Calculated properties

Task: estimate the r²SCAN+D3(BJ)-ATM result for AlWN2 [P3m1].
Answer: volume of the conventional unit cell (Z = 4) 152.7 Å³

Task: estimate the r2SCAN result for GeIr2O6 [Pnnm].
Answer: volume of the unit cell 185.0 Å³, number of atoms in the cell 18 and volume per atom 10.28 Å³

Q: What does PBEsol give for Ga3In2B3N8 [Pm]?
A: The unit-cell volume is 160.4 Å³ and the number of atoms in the cell is 16.

Q: What does r2SCAN give for WFe3 [Cmcm]?
A: The unit-cell volume (16 atoms) is 200.3 Å³.